Calculated properties

[PET-MAD-S 1.6 (machine-learned potential)] famatinite-type In0.25Ga0.75P: cell volume per atom = 21.5 Å^3/atom